Simulation summary

When Be (P63/mmc) is measured, a = 2.286, c = 3.585 Å (A3 (hexagonal close-packed), 298 K). Calculations on Be (P63/mmc) with RPBE yield an a-axis length of 2.282 Å and a c of 3.597 Å.

With r2SCAN+rVV10, we obtain for C4H5CoN9 (P21/c) an energy above hull (E$_{hull}$) of 290 meV atom⁻¹, a crystal binding energy relative to isolated atoms of 4.64 eV atom⁻¹ and a mass density of 2.03 g/cm3.

With r2SCAN+SOC, we obtain for Tl3Ga9O2S13 (P-6) a spin-splitting energy ΔE (VB) of 0.00 meV and a conduction-band spin splitting of 6 meV.

With r2SCAN, we obtain for MgPd$_{2}$Zn$_{10}$ (Fmmm) a Bader volume averaged over Mg sites of 7.2 Å³, a Bader volume averaged over Pd sites of 18.4 Å³ and a Bader volume averaged over Zn sites of 15.5 Å³.

Calculations on MgIn2Po4 (I-42m) with r2SCAN+rVV10 yield a mean Bader effective charge Q$_{B}$ of Mg of 1.54 e, a mean Bader effective charge Q$_{B}$ of In of 0.64 e and a mean Bader effective charge Q$_{B}$ of Po of -0.71 e.

With r2SCAN+SOC, we obtain for Ca$_{2}$NiO$_{6}$Ti (R$\bar{3}$) a spin-splitting energy ΔE (VB) of 0.00 meV, a valence-band spin-splitting coefficient α of 0.00 eV Å, a conduction-band spin splitting of 0.00 meV and a coefficient α of the linear-in-k spin splitting in the conduction band of 0.00 eV Å.

Calculations on MoTaW$_{4}$ (Pm) with r2SCAN yield a mass density of 17.36 g/cm3, a ⟨d$_{NN}$⟩ of 2.734 Å and a mean interatomic distance between tantalum and its 8 nearest neighbouring atoms of 2.771 Å.

Calculations on O$_{13}$P$_{2}$W$_{3}$ (P2$_{1}$/m) with r2SCAN+U yield a mean Bader effective charge Q$_{B}$ of W of 3.08 e, a mean Bader effective charge Q$_{B}$ of P of 3.92 e and a mean Bader effective charge Q$_{B}$ of O of -1.32 e.

With r2SCAN+rVV10, we obtain for Cu$_{2}$GeTe$_{3}$ (Cc) an intraband plasma frequency of 0.86 eV, a r.m.s. Fermi speed of 3.44 ×10⁵ m/s, a ρ$_{0}$ × λ of 238 ×10⁻¹⁶ Ω m², a minimum plasma frequency of 0.60 eV, a largest principal value of ω$_{p}$ of 1.16 eV and an electrical resistivity times electron mean free path (ρ·λ) for transport along the best axis of 138 ×10⁻¹⁶ Ω m².

With r2SCAN+rVV10, we obtain for C$_{6}$H$_{5}$Cl$_{3}$Se (P$\bar{1}$) an elastic shear modulus of 6.5 GPa, a modulus of elasticity of 16.6 GPa, a Poisson's ratio of 0.29, a mass density of 2.16 g/cm3, a B of 12.8 GPa and an elastic anisotropy (universal index) of 1.1.

Calculations on amorphous SiB$_{0.186}$C$_{0.243}$ (2.531 g/cm3) with r2SCAN+rVV10 (remark: a learned potential made the glass; this method failed its lab check; its conductivities tend to be low) yield a κ at 300 K in the Allen-Feldman model of 0.793 W/m-K and a thermal diffusivity D at T = 300 K of 0.408 mm²/s.

With r2SCAN, we obtain for IrNb$_{2}$Ti$_{8}$ (C2/m) a mass density of 6.81 g/cm3.

With r2SCAN+rVV10, we obtain for At$_{2}$Sr$_{2}$Te (P$\bar{3}$m1) a conduction-band effective mass parallel to the ab plane of 0.43 m_e and an electron m* (∥ c) of 0.81 m_e.

With r2SCAN+SOC, we obtain for LiO$_{9}$P$_{3}$Sr (P$\bar{1}$) a spin-splitting energy ΔE (VB) of 0.00 meV, a valence-band spin-splitting coefficient α of 0.00 eV Å, a conduction-band spin splitting of 0.00 meV and a coefficient α of the linear-in-k spin splitting in the conduction band of 0.00 eV Å.

With r2SCAN with HSE06 band edges, we obtain for a silicon atom occupying an aluminum lattice site in AlBa$_{3}$F$_{9}$ (Pnma) a FWHM at 300 K of the luminescence from hole capture by a centre of charge -3 of 0.71 eV.

Calculations on F$_{2}$O$_{6}$P$_{2}$Pa (P$\bar{3}$m1) with r2SCAN+rVV10 yield a magnetic moment of 0.09 Bohr magnetons per atom.